Simulation summary

[r²SCAN] CrMn₂GaN in P4/mmm: energy above the hull (EAH) = 70 meV per atom, cohesive energy = 3.91 eV atom⁻¹, DOS at the Fermi level = 0.41 per eV per atom, band value of the electronic specific heat coefficient = 4.80 mJ/(mol K²), density = 6.58 g/cm^3
[r²SCAN] Sc2ZrNi2 in P4/mbm: energy above the hull (EAH) = 73 meV per atom, cohesive energy = 4.94 eV atom⁻¹, DOS at the Fermi level = 0.84 per eV per atom, band value of the electronic specific heat coefficient = 9.90 mJ/(mol K²), density = 5.52 g/cm^3
[r²SCAN] Pd₆CuZn₂ in P4₂/mnm: energy above the hull (EAH) = 0.0 meV per atom, cohesive energy = 3.85 eV atom⁻¹, DOS at the Fermi level = 0.21 per eV per atom, band value of the electronic specific heat coefficient = 4.50 mJ/(mol K²), density = 10.86 g/cm^3
[r²SCAN] Co2NiCu in R3m: energy above the hull (EAH) = 71 meV per atom, cohesive energy = 4.45 eV atom⁻¹, DOS at the Fermi level = 0.76 per eV per atom, band value of the electronic specific heat coefficient = 7.16 mJ/(mol K²), density = 9.20 g/cm^3
[r²SCAN] Ag₈ZnAl₂ in C2/m: energy above the hull (EAH) = 29 meV per atom, cohesive energy = 2.91 eV atom⁻¹, DOS at the Fermi level = 0.24 per eV per atom, band value of the electronic specific heat coefficient = 6.3 mJ/(mol K²), density = 8.97 g/cm^3
[r²SCAN] ScCoAs in Pnma: energy above the hull (EAH) = 133 meV per atom, cohesive energy = 4.80 eV atom⁻¹, DOS at the Fermi level = 0.19 per eV per atom, band value of the electronic specific heat coefficient = 1.35 mJ/(mol K²), density = 6.57 g/cm^3
[r²SCAN] TbTiGe in I4/mmm: energy above the hull (EAH) = 0.0 meV per atom, DOS at the Fermi level = 0.45 per eV per atom, band value of the electronic specific heat coefficient = 3.18 mJ/(mol K²), density = 7.28 g/cm^3, total moment (4f moments not included) = 1.89 μB per formula unit
[r²SCAN] MnCo in Pmm2: energy above the hull (EAH) = 294 meV per atom, cohesive energy = 3.87 eV atom⁻¹, DOS at the Fermi level = 0.61 per eV per atom, band value of the electronic specific heat coefficient = 2.86 mJ/(mol K²), density = 7.62 g/cm^3
[r²SCAN] MgRh₄Sn₂ in R-3m: energy above the hull (EAH) = 78 meV per atom, cohesive energy = 4.75 eV atom⁻¹, DOS at the Fermi level = 0.37 per eV per atom, band value of the electronic specific heat coefficient = 6.09 mJ/(mol K²), density = 9.56 g/cm^3, spin-orbit-corrected formation energy per atom = -0.459 eV atom⁻¹
[r²SCAN] V₃W₂Si₃ in Ibam: energy above the hull (EAH) = 0.0 meV per atom, cohesive energy = 5.98 eV atom⁻¹, DOS at the Fermi level = 0.65 per eV per atom, band value of the electronic specific heat coefficient = 12.32 mJ/(mol K²), density = 9.38 g/cm^3, spin-orbit-corrected formation energy per atom = -0.473 eV atom⁻¹
[r2SCAN+rVV10] Ce₂BiI₂ in R-3m: energy above the hull (EAH) = 0.0 meV per atom, cohesive energy = 4.23 eV atom⁻¹, DOS at the Fermi level = 0.78 per eV per atom, band value of the electronic specific heat coefficient = 9.25 mJ/(mol K²), density = 6.30 g/cm^3, spin-orbit-corrected formation energy per atom = -1.381 eV atom⁻¹
[r²SCAN] SrPtZnGa₂ in I-4m2: energy above the hull (EAH) = 70 meV per atom, cohesive energy = 3.55 eV atom⁻¹, DOS at the Fermi level = 0.46 per eV per atom, band value of the electronic specific heat coefficient = 5.50 mJ/(mol K²), density = 8.09 g/cm^3, spin-orbit-corrected formation energy per atom = -0.617 eV atom⁻¹
[r²SCAN] Ti₂RhPd₂ in Cmcm: energy above the hull (EAH) = 14 meV per atom, cohesive energy = 5.30 eV atom⁻¹, DOS at the Fermi level = 0.61 per eV per atom, band value of the electronic specific heat coefficient = 7.25 mJ/(mol K²), density = 9.08 g/cm^3
[r²SCAN] Sr2MgAl2 in Immm: energy above the hull (EAH) = 78 meV per atom, cohesive energy = 2.65 eV atom⁻¹, DOS at the Fermi level = 0.56 per eV per atom, band value of the electronic specific heat coefficient = 6.55 mJ/(mol K²), density = 2.78 g/cm^3
[r²SCAN] Mo2CrSi in P42/mmc: energy above the hull (EAH) = 63 meV per atom, cohesive energy = 5.08 eV atom⁻¹, DOS at the Fermi level = 0.48 per eV per atom, band value of the electronic specific heat coefficient = 4.52 mJ/(mol K²), density = 8.10 g/cm^3
[r2SCAN+rVV10] RbH2TeCl8 in P-1: energy above the hull (EAH) = 51 meV per atom, cohesive energy = 2.47 eV atom⁻¹, DOS at the Fermi level = 0.31 per eV per atom, band value of the electronic specific heat coefficient = 8.6 mJ/(mol K²), density = 2.53 g/cm^3, spin-orbit-corrected formation energy per atom = -0.924 eV atom⁻¹